Calculated properties

Task: estimate the DFT-PBEsol result for CaLuSi2 (Amm2, #38).
Answer: transverse acoustic velocity vT in polycrystalline form 3.219 km s⁻¹ and Debye temperature from elastic constants 384.5 K